DFT results

## hexagonal GeS₂V (space group P6₃/mmc, no. 194)
r2SCAN results
remark: metallic, and in good metals electrons carry most of the heat
bulk modulus divided by modulus of rigidity: 1.92
longitudinal elastic wave velocity (v_l): 5.61 km s⁻¹
transverse sound velocity: 3.11 km s⁻¹
average sound speed v_avg: 3.46 km s⁻¹
Debye characteristic temperature: 397 K
κ_min: 0.98 W/m·K

## orthorhombic GaSe₂Ta₄Te₆ (space group Imm2, no. 44)
r2SCAN+rVV10 results
formation energy relative to the convex hull: 0.0 meV/atom
cohesive energy: 4.94 eV atom⁻¹
density: 8.53 g/cm3
formation energy with SOC: -0.559 eV atom⁻¹

## hexagonal AuEuP (space group P6₃/mmc, no. 194)
r2SCAN results
Bader volume averaged over Eu sites: 19.2 Å3
Bader volume averaged over Au sites: 24.4 Å3
Bader volume averaged over P sites: 22.4 Å3

## hexagonal F₃MgRb (space group P6₃/mmc, no. 194), holmium incorporated on the magnesium sublattice (Ho(Mg)), site 2a at 0 0 0
r2SCAN with HSE06 band edges results
FWHM at room temperature of the luminescence from hole capture by a centre of charge 0: 0.70 eV

## cubic IrLaSi (space group P2₁3, no. 198)
r2SCAN results
ħΩ_p: 2.5 eV
r.m.s. band velocity at the Fermi level: 0.43 ×10⁶ m/s
electron–phonon coupling-weighted log-average phonon energy ħω_log: 11 meV
Allen–Dynes root-mean-square phonon frequency ω_2: 19 meV
Eliashberg function moment 2∫ω α²F(ω) dω: 110 meV²
phonon energy at which the cumulative electron-phonon coupling λ(ω) reaches half its total: 10 meV

## monoclinic C₂N₃Rb (space group P2₁/c, no. 14)
r2SCAN shifted to the HSE06 gap results
zero-frequency electronic refractive index: 1.72
ε_inf: 2.97
refractive index at a wavelength of 589 nm: 1.77
long-wavelength refractive-index anisotropy: 0.498
birefringence at a wavelength of 589 nm: 0.559
Abbe number: 23

## NaPr2IrO6 (space group P21/c), (001) surface, ending in 0.5 O (out of 2 O) over PrO, PrO, 2 O, NaIr, 2 O, PrO, PrO, 2 O and NaIr, from the bulk band edges
r2SCAN results
remark: 4f levels left out
surface IP: 4.7 eV

## triclinic C₇H₅Cl₂N₃ (space group P-1, no. 2)
r2SCAN+rVV10 results
hole effective mass at 11° from the a axis: 2.0 m_0
effective hole mass along a direction 22 degrees from the crystallographic b axis: 6.5 m_0
hole effective mass at 20° from [111]: 23 m_0

## HfRu/ZnO (0001) contact
r2SCAN results
energy per unit interface area: -1.71 J/m^2

## tetragonal Cu₂SbSc₅ (space group I4/mcm, no. 140)
r2SCAN results
Sc 3d PDOS at E_F (states/eV/Sc atom): 1.22
Cu 3d PDOS at E_F (states/eV/Cu atom): 0.10
Sb 5s PDOS at E_F (states/eV/Sb atom): 0.008
Sb 5p PDOS at E_F (states/eV/Sb atom): 0.13

## NiSi2 (space group Fm-3m), V substituting for Si, 6.25% V
M11-L results
D(E) averaged from about 0.4 eV below to about 0.4 eV above E_F: 0.396 states/eV per atom

## rhombohedral Bi₃InS₆ (space group R3m, no. 160)
r2SCAN+rVV10 results
E_f: -0.5 eV atom⁻¹

## tetragonal Mo₅Ta (space group P4/mmm, no. 123)
r2SCAN results
absorptive part of the interband relative permittivity at 0.5 eV: 33
absorptive part of the interband relative permittivity at 0.75 eV: 23
absorptive part of the interband relative permittivity at 1 eV: 31
absorptive part of the interband relative permittivity at 1.25 eV: 35
absorptive part of the interband relative permittivity at 1.5 eV: 34
absorptive part of the interband relative permittivity at 2 eV: 26

## triclinic Li₂O₆PaW (space group P-1, no. 2)
r2SCAN results
density of states at the Fermi level with spin-orbit coupling: 0.06 per eV per atom

## monoclinic PbS₅ (space group P2₁/m, no. 11), (10-4) surface
r2SCAN+rVV10 results
E_surf: 0.2 J/m^2

## orthorhombic CrF₄Sb (space group Pmn2₁, no. 31)
r2SCAN+U results
CBM effective mass: 2.30 m_0

## triclinic C₁₉H₁₂ClN₅O₂S (space group P-1, no. 2)
r2SCAN+rVV10 results
principal component of the electric field gradient at the sulfur site: 15.8 ×10²¹ V/m²
η of the EFG at S: 0.61
magnitude of e²qQ/h at the S site: 26.5 MHz
highest S NQR frequency: 14.1 MHz
principal component of the electric field gradient at the chlorine site: 34.8 ×10²¹ V/m²
η of the EFG at Cl: 0.08

## hexagonal Cl₃O₆Pr₃U (space group P6₃/m, no. 176), at 300 K
r2SCAN results
median phonon MFP for thermal transport: 17 nm
median group velocity of heat-carrying phonons: 2.3 km s⁻¹
median relaxation time of heat-carrying phonons: 6.0 ps

## tetragonal Ca₂In₈Pd (space group P4/mmm, no. 123)
r2SCAN results
L* value: 90
a* coordinate in CIELAB color space: 0.00
CIE 1976 b* coordinate: 1
CIE 1976 a,b chroma: 1

## non-crystalline GeAsTe (atomic ratio Ge:As:Te = 44:20:36)
r2SCAN results
remark: a learned potential made the glass
static k value: 24.190

## Ti5Nb2 (space group C2/c)
PBEsol results
lowest Γ-point phonon frequency excluding acoustic modes (imaginary reported as negative): 19.06 cm-1

## low tridymite (O₂Si) (space group Cc, no. 9)
r2SCAN results
formation energy relative to the convex hull: 7 meV/atom
cohesive energy: 6.46 eV atom⁻¹
density: 2.25 g/cm3
experiment: O2Si (low-tridymite): density = 2.26 g/cm³ (298 K); O2Si (phase not stated): cohesive energy = 1857 kJ/mol (atomisation enthalpy)

## hexagonal C₂Hf₄InTe (space group P-6m2, no. 187)
r2SCAN results
principal component of the electric field gradient at the indium site: -27.2 ×10²¹ V/m²
η of the EFG at In: 0.00
magnitude of e²qQ/h at the In site: 507 MHz
highest In NQR frequency: 84.5 MHz
principal component of the electric field gradient at the carbon site: 0.13 ×10²¹ V/m²
η of the EFG at C: 0.00

## Co3MnO8 (space group P63mc)
r2SCAN+U results
Co 3d orbital occupancy per atom: 6.9
occupied Co 3d band centre relative to the VBM: -3.36 eV
Mn 3d orbital occupancy per atom: 4.8
occupied Mn 3d band centre relative to the VBM: -4.13 eV
O 2p orbital occupancy per atom: 4.8
occupied O 2p band centre relative to the VBM: -3.13 eV

## MgZn3S4 (space group I-42m), N on S's site, in the growth that favours it most
r2SCAN with HSE06 band edges results
remark: further charges may be stable
ΔH_f (E_F = E_VBM + E_g/2): 1.64 eV

## trigonal CuLaMgP₂ (space group P3m1, no. 156)
PBEsol results
c13: 54.73 GPa
c33: 130.3 GPa
c44: 41.45 GPa
ν_H: 0.270
speed of sound (longitudinal, polycrystalline): 5.461 km s⁻¹
isotropic aggregate V_S: 3.066 km s⁻¹

## monoclinic As₄Ba₂CaGa₂ (space group C2/m, no. 12), at 300 K
r2SCAN+rVV10 results
lattice contribution to the thermal conductivity: 2.0 W/m·K
k_L (no isotope scattering): 2.0 W/m·K
κ_ph with boundary scattering for 100 nm grains: 1.5 W/m·K
lattice thermal diffusivity: 1.3 mm²/s
C_V per unit volume: 1.49 MJ/(m³ K)
anharmonic linewidth/frequency (heat-capacity-weighted, %): 1.9

## Cu2Al2Te3Se (space group C2), Mg on Cu's site, in the growth that favours it most
r2SCAN+rVV10 with HSE06 band edges results
formation energy at the VBM for charge state +1: 0.23 eV
formation energy at the VBM for charge state -1: 4.04 eV

## Fm-3m NbN(100) on Fm-3m Rh2P(100)
r2SCAN+rVV10 results
ideal work of separation (W_sep): 3.30 J/m^2
shortest nearest-neighbor distance across the interface: 2.28 Å
work function of NbN minus that of Rh₂P: -1.35 eV

## orthorhombic S₅Sm₂U (space group Pnma, no. 62)
r2SCAN shifted to the HSE06 gap results
remark: 4f levels left out
calculated absorption onset relative to the band gap: 0.14 eV
direct-transition absorption onset at α = 10 × 10⁴ cm⁻¹: 2.61 eV
direct-transition absorption coefficient α(589 nm): 1.9 per μm
ideal solar conversion efficiency of a 0.5 micron thick PV cell without phonon-assisted absorption: 26.8 %

## tetragonal GdNSn (space group P4/nmm, no. 129), at 1 GPa
mBEEF results
D(E) averaged from about 0.2 eV below to about 0.2 eV above E_F: 0.434 states/eV per atom
degree of spin polarisation around E_F: 19.49 %
maximum spin magnetic moment on a single atom: 6.807 μB

## cubic Ho₂O₇Sn₂ (space group Fd-3m, no. 227)
r2SCAN results
Sn s contribution to the conduction band minimum: 32.7 %